{"formula": "In4PAs2Sb", "sg": "P-4m2", "xc": "TM", "conventional cell volume [Å³]": 231.1, "number of formula units Z": 1}
{"formula": "InAl4BAs6", "sg": "P3m1, no. 156", "xc": "PBEsol", "unit-cell volume [Å³]": 267.0, "number of formula units Z": 1}
{"formula": "Mg2Pt", "sg": "Pnma, no. 62", "xc": "r2SCAN", "volume of the conventional unit cell (Z = 4) [Å³]": 216.5, "volume per atom [Å³]": 18.04}
{"formula": "Hg2Zn3SeS2Te2", "sg": "Cm, no. 8", "xc": "r2SCAN", "cell volume [Å³]": 521.5, "number of formula units Z": 2}
{"formula": "PdCu4Sb", "sg": "F-43m, no. 216", "xc": "HSE06", "cell volume (24 atoms) [Å³]": 338.5}
{"formula": "ordered Ba0.75Sr0.25Cl2", "sg": "I4/mmm, no. 139", "xc": "r2SCAN+rVV10", "conventional cell volume [Å³]": 748.6, "number of atoms in the cell": 24, "volume per atom [Å³]": 31.19}
{"formula": "CaIrPdGa2", "sg": "P4/nmm, no. 129", "xc": "r2SCAN", "cell volume (10 atoms) [Å³]": 183.7, "volume per atom [Å³]": 18.37}
{"formula": "FeCoNi2", "sg": "Pmmm, no. 47", "xc": "SevenNet-l3i5 (machine-learned potential)", "unit cell volume (Z = 1) [Å³]": 44.07}
{"formula": "Re3FeSi4", "sg": "R3, no. 146", "xc": "PET-OMat-S (machine-learned potential)", "cell volume V (hexagonal axes, Z = 3) [Å³]": 318.8, "volume per atom [Å³]": 13.28}
{"formula": "hexagonal GeO2", "xc": "r2SCAN", "unit cell volume [Å³]": 122.4, "number of formula units Z": 3}
{"formula": "Pd2Te2SeS", "sg": "Pm, no. 6", "xc": "r2SCAN", "cell volume (6 atoms) [Å³]": 130.4}
{"formula": "Ti3Zn2Ga", "sg": "P4/mmm, no. 123", "xc": "HSE06", "cell volume [Å³]": 92.51, "number of formula units Z": 1}
{"formula": "Tl3NbO4", "sg": "Pmn2_1, no. 31", "xc": "HSE06", "unit-cell volume [Å³]": 366.9, "number of formula units Z": 2}
{"formula": "LaPdIrGe2", "sg": "I-4m2, no. 119", "xc": "PBEsol", "cell volume V [Å³]": 185.6, "number of formula units Z": 2}
{"formula": "CdSbSe2Cl", "sg": "C2/m, no. 12", "xc": "r2SCAN+rVV10", "unit cell volume (20 atoms) [Å³]": 523.6}
{"formula": "ε-Bi2O3", "sg": "Pccn, no. 56", "xc": "r2SCANh", "unit cell volume [Å³]": 363.0, "number of formula units Z": 4, "volume per atom [Å³]": 18.15}
{"formula": "MgIn14TcO24", "sg": "P1, no. 1", "xc": "r2SCAN", "unit cell volume (40 atoms) [Å³]": 514.0}
{"formula": "MgHg2S3", "sg": "Cm, no. 8", "xc": "B3PW91", "conventional cell volume [Å³]": 602.1, "number of atoms in the cell": 24}
{"formula": "Al4PSb3", "sg": "Pmm2", "xc": "r2SCAN", "volume of the conventional unit cell [Å³]": 215.9, "number of formula units Z": 1, "volume per atom [Å³]": 26.99}
{"formula": "Mg4Pd2Ag3", "sg": "P-3m1, no. 164", "xc": "EAM (force field)", "cell volume V (Z = 1) [Å³]": 168.2}
{"formula": "(OF2)(SF6)", "sg": "P2_1, no. 4", "xc": "r2SCAN+rVV10", "unit cell volume (20 atoms) [Å³]": 260.4}
{"formula": "La3Ni8Sn", "sg": "R3m, no. 160", "xc": "r2SCAN", "volume of the unit cell (hexagonal axes) [Å³]": 566.3, "number of atoms in the cell": 36}
{"formula": "cubic perovskite GeTiO3", "xc": "WC", "conventional cell volume [Å³]": 56.76, "number of atoms in the cell": 5}
{"formula": "CaPb2SnTe4", "sg": "P4/mmm", "xc": "TPSS", "unit-cell volume [Å³]": 272.4, "number of atoms in the cell": 8}
{"formula": "Mg2Rh", "sg": "I4/mmm", "xc": "r2SCAN", "volume of the conventional unit cell [Å³]": 101.0, "number of formula units Z": 2, "volume per atom [Å³]": 16.83}
{"formula": "Ta3MoN2", "sg": "P3m1", "xc": "PET-MAD-S 1.6 (machine-learned potential)", "cell volume V (Z = 1) [Å³]": 78.35}
{"formula": "C7H8O", "sg": "P2_1, no. 4", "xc": "rVV10", "volume of the conventional unit cell (Z = 2) [Å³]": 285.9}
{"formula": "TaAs2", "sg": "C2/m", "xc": "r2SCAN", "cell volume V (12 atoms) [Å³]": 216.6}
{"formula": "Sn3Ge4SeTe6", "sg": "Cm, no. 8", "xc": "PBEsol", "cell volume V (28 atoms) [Å³]": 773.8}
{"formula": "Al31BN32", "sg": "P-43m, no. 215", "xc": "r2SCAN", "unit-cell volume [Å³]": 657.3, "number of atoms in the cell": 64}
{"formula": "AlScGaN3", "sg": "I4mm, no. 107", "xc": "PBEsol", "volume of the unit cell (12 atoms) [Å³]": 117.2}
{"formula": "PbLu2S4", "sg": "Pnma, no. 62", "xc": "r2SCAN+rVV10", "cell volume [Å³]": 649.0, "number of atoms in the cell": 28}